{"compound": "TiW7", "space_group": "P4/mmm", "method": "r2SCAN", "mean energy of a set of vacancies [eV]": 4.07}